Calculations on monoclinic Ag<sub>2</sub>ZnSiS<sub>2</sub>TeSe (Cm) with rev-vdW-DF2 yield a volume of the unit cell (16 atoms) of 386.5 Å³.
With GGA-PBEsol, we obtain for rhombohedral InAlTe<sub>3</sub> (R-3) a cell volume V (hexagonal axes) of 873.9 Å³ and a number of atoms in the cell of 30.
With r²SCAN, we obtain for cubic RuWMo<sub>2</sub> (Fm-3m) a volume of the conventional unit cell (16 atoms) of 244.4 Å³ and a volume per atom of 15.27 Å³.
Calculations on simple cubic Se (Pm-3m) with PET-OMat-S (machine-learned potential) yield a cell volume V (1 atom) of 22.80 Å³ and a volume per atom of 22.80 Å³.